Simulation summary

We ran optB88-vdW on an isolated sheet of SnO$_{2}$ [P$\bar{3}$m1] (2L) (remark: doubtful) and found that its hole mass (harmonic mean over directions) is 4.463 m_e.

When an isolated sheet of ordered MoSSe$_{0.5}$Te$_{0.5}$ (isotropic in-plane strain of +0.8%) is calculated with DFT-r2SCAN, the hole mass (harmonic mean over directions) is 4.388 m_e, the energy relative to the unstrained cell is 1.567 meV/atom and the mean in-plane stress, positive in tension is 1.119 N/m.

When Ba$_{2}$ZnMoO$_{6}$ [Fm$\bar{3}$m] is calculated with DFT-PBEsol (remark: doubtful: two programs disagree under PBEsol), the hole mass (harmonic mean over directions) is 0.835 m_e.

We ran DFT-HSE06 on ordered BaPdTe$_{0.5}$Se$_{0.5}$ [C2/m] and found that its hole mass (harmonic mean over directions) is 0.146 m_e and its energy of mixing from BaPdTe and BaPdSe in the P63/mmc structure is 9.358 meV/atom.

We ran DFT-r2SCAN on CsCrTe2 [R-3m] and found that its hole mass (harmonic mean over directions) is 0.426 m_e and its largest spin moment on one atom is 3.418 μB.

When MoW3Te8 [Imm2] (-1% biaxial strain in the (010) plane) is calculated with r2SCAN+rVV10 (remark: doubtful), the hole mass (harmonic mean over directions) is 0.523 m_e.

When AlGa$_{2}$S$_{3}$ [Cm] is calculated with rev-vdW-DF2 (remark: doubtful), the hole mass (harmonic mean over directions) is 0.894 m_e.

We ran BEEF-vdW on Mg$_{2}$AgAlTe$_{4}$ [I$\bar{4}$2m] (ε$_{biax}$ = -1% in the (100) plane) and found that its hole mass (harmonic mean over directions) is 0.426 m_e, its energy relative to the unstrained cell is 0.785 meV/atom and its mean in-plane stress, positive in tension is -0.406 GPa.

When ordered LaYTe$_{0.5}$Se$_{1.5}$At$_{2}$ [Cm] is calculated with r2SCAN+D3(BJ)-ATM, the hole mass (harmonic mean over directions) is 0.640 m_e.

When ordered Sr$_{3}$As$_{1.5}$P$_{0.5}$ [Cm] is calculated with DFT-PBEsol, the hole mass (harmonic mean over directions) is 0.281 m_e, the shear modulus (Hill average) is 17.42 GPa, the Young's modulus (Hill average) is 45.07 GPa, the highest zone-centre vibration of the computed cell is 215.6 cm⁻¹, the energy of mixing from Sr3P2 and Sr3As2 in the P-3m1 structure is 2.016 meV/atom and the Poisson's ratio (Hill average) is 0.293.

When SrSnSe$_{2}$ [R$\bar{3}$m] is calculated with DFT-r2SCAN, the hole mass (harmonic mean over directions) is 0.336 m_e.

We ran r2SCAN-L on LaTaN$_{2}$O [Ima2] and found that its hole mass (harmonic mean over directions) is 1.569 m_e.

We ran DFT-r2SCAN on Sr$_{2}$BiTaO$_{6}$ [Fm$\bar{3}$m] and found that its hole mass (harmonic mean over directions) is 0.350 m_e.

When KTl$_{2}$AlF$_{6}$ [Fm$\bar{3}$m] is calculated with mBJ, the hole mass (harmonic mean over directions) is 1.691 m_e.

When Mg$_{4}$Ga$_{2}$AsPN$_{8}$ [Pm] is calculated with DFT-PBEsol (remark: doubtful), the hole mass (harmonic mean over directions) is 1.620 m_e.

When NiAs-type MgTe [P6$_{3}$/mmc] (ε_[1$\bar{1}$00] = +0.5%, uniaxial) is calculated with DFT-PBEsol, the hole mass (harmonic mean over directions) is 0.291 m_e, the energy relative to the unstrained cell is 0.118 meV/atom and the uniaxial stress, positive in tension is 0.306 GPa.

When Cd$_{4}$Mg$_{2}$SeTe$_{5}$ [Cm] (with the lattice vectors of Hg$_{4}$Mg$_{2}$SeTe$_{5}$) is calculated with DFT-PBEsol, the hole mass (harmonic mean over directions) is 0.222 m_e.

When Cs2AgBiCl6 double perovskite [Fm-3m] is calculated with SCAN+rVV10, the hole mass (harmonic mean over directions) is 0.455 m_e.

When ordered FrCl$_{0.25}$Br$_{0.75}$ [Pm$\bar{3}$m] is calculated with r2SCAN+SOC, the hole mass (harmonic mean over directions) is 1.273 m_e.

We ran DFT-PBEsol on Ca$_{2}$AsP$_{3}$N$_{8}$ [P1] (remark: doubtful) and found that its hole mass (harmonic mean over directions) is 1.197 m_e.

When Ba$_{3}$SSe$_{2}$ [Immm] (+4.5% shear, axes [001] and [100]) is calculated with vdW-DF-C09, the hole mass (harmonic mean over directions) is 0.477 m_e.

When KBeAs [P$\bar{6}$m2] is calculated with DFT-PBEsol, the hole mass (harmonic mean over directions) is 0.370 m_e, the shear modulus (Hill average) is 31.51 GPa, the Young's modulus (Hill average) is 75.63 GPa, the elastic constant C11 is 124.6 GPa and the elastic constant C12 is 29.23 GPa.

When double perovskite Sr$_{2}$AlNbO$_{6}$ (biaxially strained by +2.25% in the (111) plane, cell otherwise fixed) is calculated with DFT-HSE06 (remark: doubtful: the result may have an error that comes from the set-up or the analysis), the hole mass (harmonic mean over directions) is 1.230 m_e.

When ordered LiMg$_{0.5}$Zn$_{0.25}$Cd$_{0.25}$As [I$\bar{4}$2m] is calculated with SCAN, the hole mass (harmonic mean over directions) is 0.231 m_e and the energy of mixing from Li2MgZnAs2 and Li2MgCdAs2 in the P-4m2 structure is -0.592 meV/atom.